Computed values

We ran r2SCAN meta-GGA on CoRh4Ir4 [I4/mmm] and found that its unit cell volume (Z = 2) is 245.9 Å³.
When K2Ba2OTe2 [I4/mmm] is calculated with HSE06 hybrid DFT, the conventional cell volume is 508.2 Å³ and the number of formula units Z is 2.
When double perovskite Ca2FeWO6 is calculated with r2SCAN+U, the volume of the conventional unit cell (Z = 2) is 236.0 Å³.
When GaPb2Sn2 [P2/c] is calculated with DFT (PBEsol), the conventional cell volume is 270.6 Å³ and the number of formula units Z is 2.
When HfVSiGe [Cm] is calculated with DFT (PBEsol), the cell volume V (Z = 2) is 123.1 Å³.
When Ta7Cr [R-3m] is calculated with SevenNet-l3i5 (machine-learned potential), the conventional cell volume (hexagonal axes) is 421.5 Å³ and the number of atoms in the cell is 24.
When cubic perovskite KCoF3 is calculated with r2SCAN+U, the unit cell volume (Z = 1) is 67.15 Å³.
When SrPbCdO2Br2 [Cm] is calculated with HSE06 hybrid DFT, the unit cell volume (Z = 2) is 329.1 Å³.